With r2SCAN+D4, we obtain for Cl2O3 (dichlorine trioxide) [P2_1] a magnetic moment of 0.0 μB per atom. With HSE06, we obtain for FrLaO2 [R-3m] a magnetic moment of 0.0 μB per atom. Calculations on KNaMgTe2 [C2/m] with PBE yield a magnetic moment of 0.0 μB per atom. With r2SCAN+rVV10, we obtain for BaCuTeF [P4/nmm] a magnetic moment of 0.0 μB per atom. With r2SCAN, we obtain for CsNbBr6 (caesium hexabromoniobate(V)) [F-43m] a magnetic moment of 0.0 μB per atom. With r2SCAN, we obtain for half-Heusler NbIrGe [F-43m] a magnetic moment of 0.0 μB per atom. With PBE+D3(BJ), we obtain for SbVTe4 [P-6m2] a magnetic moment of 0.2 μB per atom. Calculations on Mg2Zn3Ge4As9 [C2] with r2SCAN yield a magnetic moment of 0.0 μB per atom.